* Ba2LuCrO6 in Fm-3m: r2SCAN+U magnetic moment on the chromium atom 1.02 Bohr magnetons, magnetic moment on the oxygen atom -0.03 Bohr magnetons